Simulation summary

YCrW₂O₈ in P2/c
functional: r2SCAN+U
EFG Vzz (W): 8.22 ×10²¹ V/m²
tungsten electric field gradient (EFG) asymmetry parameter: 0.96

Ba₃Al₂As₄ in Pnma, calculated at 600 K
functional: r2SCAN+rVV10
phonon frequency at 50% of cumulative κ_lat (grain size 100 nm): 32 1/cm
phonon frequency at 90% of cumulative κ_lat (grain size 100 nm): 111 1/cm

RbCu₃Se₂(0001) surface in P3̄m1
functional: DFT (r2SCAN)
remark: may be polar
surface energy γ: 0.6 J m⁻²

Cd2Zn3S3Se2 in R3m, +2.4% uniaxial strain along [0001], other dimensions held
functional: Stillinger-Weber (force field)
strain energy: 5.510 meV/atom
longitudinal stress in uniaxial tension (+) or compression (−): 3.142 GPa